crystal & space group & case & functional & remark & result \\
\hline
CO$_{2}$ & Pbcn & at p = 4.5 GPa & TASK & doubtful & hole mass (harmonic mean over directions) 2.505 m_e \\
Hf$_{2}$KN$_{3}$ & P$\bar{3}$m1 & - & PBEsol & - & hole mass (harmonic mean over directions) 0.439 m_e; shear modulus (Hill average) 88.94 GPa; Young's modulus (Hill average) 221.7 GPa; elastic constant C11 352.9 GPa; elastic constant C12 104.6 GPa \\
CaPO$_{3}$ & R$\bar{3}$ & - & r2SCAN+D3(BJ) & - & hole mass (harmonic mean over directions) 0.954 m_e; median energy of the optical transitions 7.844 eV \\
ordered AlP$_{0.75}$As$_{0.25}$ & P$\bar{4}$m2 & - & PBEsol & - & hole mass (harmonic mean over directions) 0.329 m_e; shear modulus (Hill average) 43.85 GPa; Young's modulus (Hill average) 111.9 GPa; elastic constant C11 150.5 GPa; elastic constant C12 35.94 GPa \\
V$_{2}$BiInO$_{8}$ & P2/c & 2/2 SL & r²SCAN & - & hole mass (harmonic mean over directions) 0.986 m_e; median energy of the optical transitions 6.056 eV \\
Mg$_{4}$TeS$_{2}$Se & Pmm2 & - & PBEsol & doubtful & hole mass (harmonic mean over directions) 0.652 m_e \\
SrBaNa$_{2}$B$_{2}$O$_{6}$ & Cm & (100) plane strained biaxially by -2% & PBEsol & doubtful & hole mass (harmonic mean over directions) 2.038 m_e \\
CsPbAs & R3m & - & LAK & - & hole mass (harmonic mean over directions) 0.423 m_e \\